Calculated properties

Within DFT-r2SCAN, Au4InSb2 (gold indium antimonide) [P-1] is found to have a Drude plasma frequency of 3.67 eV, a root-mean-square Fermi velocity of 5.70 ×10⁵ m/s, a resistivity–mean free path product (ρλ) of 22.4 ×10⁻¹⁶ Ω m², an ω_p,min of 3.42 eV, a highest plasma frequency ω_p in any direction of 4.07 eV and a ρλ product along the best axis of 18.7 ×10⁻¹⁶ Ω m².

Ge1 Pb1 Si2 Sn4 [Cm] (+3% biaxial strain in the (001) plane) was studied in DFT-r2SCAN (remark: without LO-TO splitting), where its highest optical phonon frequency at Γ equals 340 cm⁻¹.

Cl1 H4 N1 [P-43m] was studied in r2SCAN+rVV10, where its formation enthalpy equals -0.71 eV/atom. When Cl1 H4 N1 (sal ammoniac, Pm-3m) is measured, the formation enthalpy is -75.15 kcal/mol.

A random alloy of Zr2InN0.25C0.75 [P63/mmc] was studied in DFT-r2SCAN, where its mean atomic volume equals 18.2 Å3/atom.

Within DFT-r2SCAN, NiInCr4Se8 (nickel indium chromium selenide) [F-43m] (at 300 K) is found to have a cutoff frequency for 50% of the phonon heat transport in 100 nm grains of 58 cm⁻¹ and a cutoff frequency for 90% of the phonon heat transport in 100 nm grains of 131 cm⁻¹.

MgSn4Te5 [R-3m] was studied in r2SCAN+rVV10, where its Sn 5s PDOS at E_F (states/eV/Sn atom) equals 0.00, its Sn 5p PDOS at E_F (states/eV/Sn atom) equals 0.003, its Te 5s PDOS at E_F (states/eV/Te atom) equals 0.00 and its Te 5p PDOS at E_F (states/eV/Te atom) equals 0.00.

Within r2SCAN+rVV10 with HSE06 band edges, SrTa2O6 (101)/LiI (111) is found to have a valence-band offset (film minus the substrate) of -2.39 eV and a conduction-band offset (film minus the substrate) of -2.55 eV.

Within DFT-r2SCAN, the W-Ni compound WNi3 [I4/mmm] is found to have a D_calc of 12.90 g cm⁻³, a cohesive energy E_c of 5.52 eV/atom and a total DOS at the Fermi energy of 0.678 per eV per atom.

Within r2SCAN+rVV10, melt-quenched amorphous Ta0.54Nb0.36Si0.1O2.45 (remark: a learned potential made the glass) is found to have a Cahill-Watson-Pohl minimum thermal conductivity at T = 300 K of 0.78 W/m·K, a Cahill–Pohl κ_min in the high-temperature limit of 0.83 W/m·K, a longitudinal acoustic velocity of 4.14 km s⁻¹ and a transverse speed of sound of 2.38 km s⁻¹.

CaBi2F8 (calcium bismuth fluoride) [I4/mmm] was studied in DFT-r2SCAN, where its r²SCAN energy gap without spin-orbit interaction equals 4.28 eV.

Within r2SCAN with hybrid band edges, amorphous B0.6Al0.4O0.91N0.39 on 4H-SiC (remark: a learned potential made the glass) is found to have a valence band discontinuity (barrier for holes from the semiconductor into the insulator) of 1.278 eV.

Ba2SnGeTe5 [Cmc21] was studied in r2SCAN+rVV10, where its total DOS at the Fermi energy calculated with SOC equals 0.17 per eV per atom.